- HgSbF7 (space group Pnma): HSE06 theoretical least direct gap 4.12 eV, theoretical band gap with spin-orbit coupling 3.80 eV
- β-Ga2O3 (space group C2/m), S on O's site next to S on O's site: HSE06 net spin moment (charge +2) 0 μB, net spin moment (charge 0) 0 μB
- ordered In1.75Ga0.25O3 (space group C2/c, #15), (110) surface, top layer InO2, then Ga2O2, from the bulk band edges: r2SCAN surface electron affinity 5.01 eV
- rock-salt NaCl (space group Fm-3m), on the r2SCAN structure: DD-r2SCANH theoretical least direct gap 8.90 eV [measured: band gap 9.0 eV]
- Tl2PbNi2O6 (space group C2/m, #12): r2SCAN+U sizes of spin moments (with spin-orbit coupling, Ni) 1.62 μB, net spin moment (with spin-orbit coupling) 2.72 μB per formula unit
- ordered W0.25Mo0.75SeS (space group P3m1, #156): r2SCAN+rVV10 distance to the next valence band 0.08 eV
- a-La–Hf–Al–O–N (23.4 at.% La, 10.4 at.% Hf, 9.5 at.% Al, 29.5 at.% O and 27.2 at.% N): r2SCAN+rVV10 (remark: a learned potential made the glass; this method failed its lab check; its conductivities tend to be low) Allen-Feldman thermal conductivity (100 K) 0.384 W/(m K), Allen-Feldman thermal conductivity (150 K) 0.513 W/(m K), Allen-Feldman thermal conductivity (200 K) 0.606 W/(m K), Allen-Feldman thermal conductivity (250 K) 0.671 W/(m K), Allen-Feldman thermal conductivity (400 K) 0.772 W/(m K), Allen-Feldman thermal conductivity (500 K) 0.803 W/(m K)
- Nb6NiCu (space group I4/mmm, #139): SevenNet-l3i5 (machine-learned potential) (remark: doubtful: it relaxed to a cell whose proportions differ from the given one's by over 8%; without LO-TO splitting) highest zone-center phonon frequency 191 cm⁻¹
- Ni21B6Sb2 (space group Fm-3m): r2SCAN net magnetic moment 0.05 μB per atom
- C7H6ClFN2S (space group P-1, #2): HSE06 theoretical least direct gap 4.31 eV, theoretical band gap with spin-orbit coupling 4.27 eV
- MgPd3B (space group Cc, #9): r2SCAN states at the Fermi level per eV per atom of its element (Pd 4d) 0.13, states at the Fermi level per eV per atom of its element (B 2p) 0.24
- Li4Ni2OF7 (space group Cm, #8): r2SCAN+U formation energy -2.57 eV per atom
- CaPtCl6 (space group C2/c, #15): r2SCAN+rVV10 mean Bader basin volume (Ca) 14.1 Å³, mean Bader basin volume (Pt) 14.1 Å³, mean Bader basin volume (Cl) 27.2 Å³
- Hf2MnPt9 (space group P4/mmm, #123), AFM, alternating (100) planes: HSE06 density of states within about 0.4 eV of the Fermi level 0.424 states/eV per atom, largest spin moment on one atom 4.460 μB
- Ti4NbC3N2 (space group R-3m): r2SCAN permittivity at 633 nm (ε1) 1.3, permittivity at 633 nm (ε2) 6.6
- CoPtPdSi3 (space group P4mm, #99), at a pressure of 15 GPa: AM05 density of states within about 0.2 eV of the Fermi level 0.467 states/eV per atom
- Li2In2SiS6 (space group Cc, #9): r2SCAN (remark: signs depend on the cell's orientation) Pockels coefficient (r11) -1.68 pm/V, Pockels coefficient (r53) 1.08 pm/V, Pockels coefficient (r31) 1.07 pm/V, Pockels coefficient (r33) 1.04 pm/V, Pockels coefficient (r51) -0.76 pm/V, Pockels coefficient (r42) -0.48 pm/V
- Ta2Ti5WMo4 (space group I4/mmm, #139): EAM (force field) elastic Debye temperature 368.4 K
- hexagonal NiSe (space group P63/mmc, #194), (10-11) surface, top layer half a layer of Ni, then Se: r2SCAN work function 5.15 eV
- Ca2TaWN5 (space group Cmc21, #36): r2SCAN energy above hull 62 meV/atom, cohesive energy 6.05 eV/atom, density 7.09 g/cm³, formation energy with spin-orbit coupling -1.145 eV/atom
- Ti2Ga2N (space group C2/m, #12): r2SCAN formation energy -1.03 eV per atom
- YMgCu4 (space group F-43m, #216): r2SCAN density 6.62 g/cm³, energy above competing phases -33 meV/atom, cohesive energy 3.79 eV/atom, states at Fermi level 0.39 per eV per atom
- C12H24S4 (space group P21, #4): r2SCAN+rVV10 mean Bader charge (C) -0.05 e, mean Bader charge (H) 0.03 e, mean Bader charge (S) -0.05 e
- La4CoBi (space group C2/m, #12): r2SCAN net magnetic moment 0.00 μB per atom
- MgZnSe2 (space group Pmma): DD-r2SCANH theoretical smallest direct gap 3.148 eV
- CoRe2O8 (space group P-3m1, #164): r2SCAN+U+rVV10 electron density of states mass 5.4 m_e, effective density of conduction states at 300 K 3.1e+20 per cm³, distance to the next conduction band of its spin 0.28 eV, distance to the conduction bottom of the other spin 0.35 eV, hole mass 5.1 m_e, hole density of states mass 5.9 m_e
- SrPdRhO6 (space group P312, #149): r2SCAN electron density of states mass 12 m_e, effective density of conduction states at 300 K 1.1e+21 per cm³, distance to the next conduction band of its spin 0.22 eV, hole mass 1.7 m_e, hole density of states mass 3.9 m_e, effective density of valence states at 300 K 1.9e+20 per cm³
- CaCuSF (space group P4/nmm, #129), Nd_Ca: DD-RSH-CAM (remark: further charges may be stable; 4f levels left out) transition level above valence band (+1/0) 3.12 eV, transition level below conduction band (+1/0) 0.70 eV, transition level above valence band (0/-1) 3.79 eV, transition level below conduction band (0/-1) 0.03 eV
- ordered Hf1.5Zr0.5CN (space group P4mm, #99), with the lattice vectors of Hf3TiC2N2: r2SCAN mean distance to the nearest neighbour 2.225 Å, mean distance from the Zr site to its 6 nearest neighbours 2.260 Å
- K2CeDySe4 (space group P2/m, #10): r2SCAN+rVV10 distance to the next valence band of its spin 1.49 eV, distance to the valence top of the other spin 1.50 eV
- CaAg2GeS4 (space group I222, #23): r2SCAN (remark: signs depend on the cell's orientation) ions' part of the Pockels coefficient (r63) 2.33 pm/V, ions' part of the Pockels coefficient (r41) 1.89 pm/V, ions' part of the Pockels coefficient (r52) 1.05 pm/V
- Tl2SeCl6 (space group Fm-3m, #225): r2SCAN+rVV10 shifted to the HSE06 gap refractive index at long wavelengths 2.32, electronic permittivity 5.38, refractive index at 589 nm 2.47, Abbe number 10, onset of direct absorption at 1 per μm 3.28 eV, theoretical onset above band gap 0.23 eV